Calculated properties

- Ba2BiTaO6 (space group C2/m), +1% biaxial strain in the (100) plane: PBEsol energy relative to the unstrained structure 2.677 meV/atom, average in-plane stress (tensile positive) 2.718 GPa